Compound & Space group & Case & Method & Remark & Result \\
\hline
ordered CdTe$_{0.25}$S$_{0.75}$ & R3m & - & r²SCAN+rVV10 & - & percent change in lattice parameter a per 1% change in volume 0.34; per cent change in c-axis length for a unit-cell volume change of 1 per cent 0.32 \\
Cu$_{2}$RhO$_{2}$F & C2/m & - & r2SCAN meta-GGA & - & density ρ 6.37 g/cc; formation energy with respect to competing phases 62 meV/atom; cohesive energy 4.23 eV atom⁻¹ \\
YNi2Ga & R-3m & - & r²SCAN-L & - & calculated energy band gap 0.00 eV \\
Co2Si & Pnma & - & r2SCAN meta-GGA & - & average on-site force constant of Co 198 N/m; average on-site force constant of Si 188 N/m \\
Ca$_{5}$Si$_{3}$F & I4/mcm & - & r2SCAN meta-GGA & - & calculated energy band gap 0.00 eV \\
hexagonal Ba$_{4}$Ta$_{2}$O$_{9}$(0001) covered by hexagonal Er(0001) & - & - & r²SCAN+rVV10 & - & minimum interfacial distance 2.19 Å \\
ZrFe$_{4}$Au & F-43m & Mn dopant on a Fe site (Mn$_{Fe}$), 1 in 16 & HISS & doubtful: the cells may be in different spin or electronic states, so their differences needn't come from the stated change & N(E) within ~0.4 eV of E$_{F}$ 0.308 states/eV per atom; spin polarization near the Fermi level 9.79 %; net spin magnetisation per cell 45.1 μB; maximum site-projected spin moment 3.974 μB \\
Sr$_{6}$PN$_{2}$Cl$_{3}$ & C2/m & - & r²SCAN+rVV10 & - & number of electrons in occupied 3p states per P atom 5.0; occupied P 3p band center relative to the valence band maximum -0.56 eV; number of electrons in occupied 2p states per N atom 4.9; occupied N 2p band center relative to the valence band maximum -0.47 eV; number of electrons in occupied 3p states per Cl atom 5.7; occupied Cl 3p band center relative to the valence band maximum -4.99 eV \\
(100) V$_{7}$Si surface & I4/mmm & 6.3 Å film & r2SCAN meta-GGA & - & N(E) within ~0.2 eV of E$_{F}$ 1.484 states/eV per atom \\
chloranil (C$_{6}$Cl$_{4}$O$_{2}$) & - & +1.5% biaxial strain in the (001) plane & r²SCAN+D3(BJ) & doubtful & electron band mass 3.98 m0 \\
Be8CoIrAl2 & P-4m2 & at 3 GPa & sX-LDA & doubtful: the run may have ended in a false, metastable or unconverged electronic or spin state & calculated energy band gap 0.00 eV \\
HfV2H4 & I41/a & - & PBEsol+DMFT & - & maximum long-time d-shell magnetic moment in the paramagnetic phase 0.251 μB; largest unscreened (instantaneous) d-shell local moment 1.880 μB \\
amorphous Si56B29Al15 oxynitride with 30% N & - & - & r²SCAN+rVV10 & a learned potential made the glass; the cells have voids & ion-clamped dielectric constant 2.69; static dielectric constant ε$_{0}$ 5.44 \\
Na$_{2}$TlPuCl$_{8}$ & P2/m & - & r²SCAN+rVV10 & - & shortest Tl–Cl bond length 2.50 Å; shortest Pu–Cl bond length 2.65 Å; shortest Na–Cl bond length 2.71 Å \\
Fr$_{2}$NaGdBr$_{6}$ & Fm-3m & - & r²SCAN+rVV10 & - & shortest Gd–Br bond length 2.80 Å; shortest Na–Br bond length 2.85 Å; shortest Fr–Br bond length 4.00 Å \\
Li2Ca3BiO6 & C2/m & - & r2SCAN meta-GGA & - & average Li Bader charge 0.91 e; average Ca Bader charge 1.53 e; average Bi Bader charge 2.04 e; average O Bader charge -1.41 e \\
MnCo3Al2Ga2 & P4mm & 2 + 2 superlattice & PET-OMat-S (machine-learned potential) & - & compression modulus 157 GPa \\
F-43m InP(110) on R-3c TeO3(11-20) & - & - & r²SCAN+rVV10 with HSE06 band edges & - & VBM of the film relative to the substrate 2.48 eV; CBM of the film relative to the substrate 0.714 eV \\
Li$_{4}$Ca$_{2}$MgSi$_{2}$N$_{6}$ & C2/m & at 300 K & r2SCAN meta-GGA & - & κ$_{L}$ along a 7.1 W/(m K); κ$_{ph}$ ∥ b 7.0 W/(m K); c-axis lattice thermal conductivity 7.3 W/(m K) \\
La$_{2}$YRh$_{4}$Ge$_{3}$ & P-4m2 & - & r2SCAN meta-GGA & - & g(E$_{F}$) 0.49 per eV per atom \\
Cs$_{2}$Hg$_{3}$Cl$_{8}$ & C2/m & - & r²SCAN+rVV10 shifted to the HSE06 gap & - & RI at 589 nm (vibration direction 29° from a) 1.70; index of refraction along b at a wavelength of 589 nm 1.77; n at 589 nm along the indicatrix axis 45° from the crystallographic c axis 1.89 \\
ScCoIn & Pnma & - & r2SCAN meta-GGA & - & modulus of rigidity (G) 45.6 GPa; tensile modulus 117 GPa; Poisson ratio 0.28; density ρ 6.63 g/cc; bulk modulus 87.6 GPa; A^U 1.2 \\
ScTi$_{3}$Co$_{4}$ & P4/mmm & - & r2SCAN meta-GGA & - & imaginary part of the dielectric constant due to interband transitions at 0.5 eV 22; imaginary part of the dielectric constant due to interband transitions at 0.75 eV 10; imaginary part of the dielectric constant due to interband transitions at 1 eV 8.4; imaginary part of the dielectric constant due to interband transitions at 1.25 eV 11; imaginary part of the dielectric constant due to interband transitions at 1.5 eV 16; imaginary part of the dielectric constant due to interband transitions at 2 eV 20 \\
L12 Ni$_{3}$Si & - & +2% biaxial strain in the (110) plane & MACE-MPA-0 (machine-learned potential) & - & volume per atom 11.1 Å³/atom \\